Simulation summary

DFT-r2SCAN gives NiIrP in F-43m a Fermi-level density of states g(EF) in the presence of SOC of 0.52 per eV per atom and a spin-orbit-corrected cohesive energy E_coh of 5.29 eV/atom.

DFT-r2SCAN gives Ca2NSnY in #123 a Fermi-level density of states g(EF) in the presence of SOC of 0.03 per eV per atom.

DFT-r2SCAN predicts that Fe2CoSn in F-43m has a Fermi-level density of states g(EF) in the presence of SOC of 0.86 per eV per atom.

r2SCAN+rVV10 predicts that H4I3P2 in #15 has a Fermi-level density of states g(EF) in the presence of SOC of 0.04 per eV per atom.

r2SCAN+rVV10 predicts that Y4PI5 in C2/m has a Fermi-level density of states g(EF) in the presence of SOC of 0.28 per eV per atom.

DFT-r2SCAN predicts that Sc6FeBi2 in P-62m has a Fermi-level density of states g(EF) in the presence of SOC of 0.65 per eV per atom.

DFT-r2SCAN gives Ag4Au2La3 in #12 a Fermi-level density of states g(EF) in the presence of SOC of 0.77 per eV per atom.

DFT-r2SCAN predicts that La3Ir2Cu2Ge4 in Immm has a Fermi-level density of states g(EF) in the presence of SOC of 0.55 per eV per atom.

DFT-r2SCAN gives Hf6MnIr5 in Immm a Fermi-level density of states g(EF) in the presence of SOC of 0.66 per eV per atom and a spin-orbit-corrected cohesive energy E_coh of 6.78 eV/atom.

DFT-r2SCAN predicts that InIr2Mg2RhY3 in #38 has a Fermi-level density of states g(EF) in the presence of SOC of 0.60 per eV per atom.

DFT-r2SCAN gives Sr2IrPtN in P4/mmm a Fermi-level density of states g(EF) in the presence of SOC of 0.20 per eV per atom.

DFT-r2SCAN predicts that CoGa4IrY2 in #38 has a Fermi-level density of states g(EF) in the presence of SOC of 0.67 per eV per atom.

r2SCAN+rVV10 gives Sb3Sc4Te in #65 a Fermi-level density of states g(EF) in the presence of SOC of 0.29 per eV per atom.

DFT-r2SCAN predicts that YbHf2Ir3 in P4/mmm has a Fermi-level density of states g(EF) in the presence of SOC of 1.11 per eV per atom.

DFT-r2SCAN gives B4MgW in #71 a Fermi-level density of states g(EF) in the presence of SOC of 0.17 per eV per atom and a spin-orbit-corrected cohesive energy E_coh of 5.96 eV/atom.

r2SCAN+rVV10 gives Pt2Sb3Sr3 in #63 a Fermi-level density of states g(EF) in the presence of SOC of 0.29 per eV per atom.

DFT-r2SCAN predicts that PrAuGe in P63mc has a Fermi-level density of states g(EF) in the presence of SOC of 0.28 per eV per atom.

r2SCAN+rVV10 predicts that CuInSe2TeZr in #63 has a Fermi-level density of states g(EF) in the presence of SOC of 0.05 per eV per atom.

DFT-r2SCAN gives Ge2Ir2Pr in #129 a Fermi-level density of states g(EF) in the presence of SOC of 0.50 per eV per atom.

DFT-r2SCAN predicts that Pt3Se4 in #227 has a Fermi-level density of states g(EF) in the presence of SOC of 0.28 per eV per atom.

DFT-r2SCAN predicts that TiTa5W4 in P4/mmm has a Fermi-level density of states g(EF) in the presence of SOC of 0.89 per eV per atom and a spin-orbit-corrected cohesive energy E_coh of 7.32 eV/atom.

DFT-r2SCAN predicts that AgBa4Ir in #15 has a Fermi-level density of states g(EF) in the presence of SOC of 0.41 per eV per atom.

DFT-r2SCAN gives Hf4ZnSnN2 in P-6m2 a Fermi-level density of states g(EF) in the presence of SOC of 0.28 per eV per atom.

DFT-r2SCAN gives GePt4Sn3Sr2 in #115 a Fermi-level density of states g(EF) in the presence of SOC of 0.44 per eV per atom.

DFT-r2SCAN predicts that Ca2Ge4Pt3Ta in #115 has a Fermi-level density of states g(EF) in the presence of SOC of 0.37 per eV per atom.

DFT-r2SCAN gives Hf3NbPd2 in #123 a Fermi-level density of states g(EF) in the presence of SOC of 0.99 per eV per atom.

DFT-r2SCAN gives AlC2SnZr4 in #187 a Fermi-level density of states g(EF) in the presence of SOC of 0.31 per eV per atom.

DFT-r2SCAN gives Ru2ScTa in #51 a Fermi-level density of states g(EF) in the presence of SOC of 0.22 per eV per atom and a spin-orbit-corrected cohesive energy E_coh of 6.59 eV/atom.

DFT-r2SCAN gives BiPd in #36 a Fermi-level density of states g(EF) in the presence of SOC of 0.51 per eV per atom.

DFT-r2SCAN gives In7Ir3 in #229 a Fermi-level density of states g(EF) in the presence of SOC of 0.45 per eV per atom.

DFT-r2SCAN gives AuMn2Pd5 in #55 a Fermi-level density of states g(EF) in the presence of SOC of 0.62 per eV per atom.

r2SCAN+rVV10 predicts that PdPt2Se6 in #162 has a Fermi-level density of states g(EF) in the presence of SOC of 0.25 per eV per atom.